First-principles data

Q: What does DFT (PBEsol) give for Pb7HgTe8 in Pmmm?
A: The cell volume is 522.5 Å³ and the number of formula units Z is 1.

Q: What does DFT (r2SCAN) give for pyrochlore yttrium hafnate?
A: The cell volume is 1144 Å³ and the number of formula units Z is 8.

Q: What does DFT (r2SCAN) give for Hf3Ni2Os3B2 in Pbam?
A: The cell volume is 270.8 Å³ and the number of formula units Z is 2.

Task: estimate the MACE-MPA-0+D3(BJ) (machine-learned potential) result for InAlO3 in R32.
Answer: cell volume (hexagonal axes) 319.5 Å³, number of formula units Z 6 and volume per atom 10.65 Å³

Q: What does DFT (r2SCAN) give for EuTaW4B4 in P4/m?
A: The cell volume (10 atoms) is 124.5 Å³.

Q: What does optB86b-vdW give for BaNi2As2 in C2/m?
A: The cell volume (10 atoms) is 198.1 Å³.

Q: What does hybrid DFT (HSE06) give for Pb3Cd2S2Se3 in R3m?
A: The cell volume (hexagonal axes) is 766.9 Å³ and the number of formula units Z is 3.

Task: estimate the DFT (r2SCAN) result for Na2Sr3PuO6 in C2/m.
Answer: cell volume 372.0 Å³ and number of formula units Z 2

Task: estimate the DFT (r2SCAN) result for MnFeGa in P63/mmc.
Answer: cell volume (6 atoms) 80.04 Å³

Q: What does GFN1-xTB (tight binding) give for delta-vanadium(III) nitride (remark: doubtful: the cell's symmetry or starting geometry may have kept it from a lower structure)?
A: The cell volume (8 atoms) is 66.43 Å³.

Q: What does DFT (r2SCAN) give for Ti3GeC in Cmcm?
A: The cell volume is 277.0 Å³, the number of formula units Z is 4 and the volume per atom is 13.85 Å³.

Q: What does DFT (r2SCAN) give for La2TiAl3 in R-3m?
A: The cell volume (hexagonal axes) is 414.7 Å³ and the number of formula units Z is 3.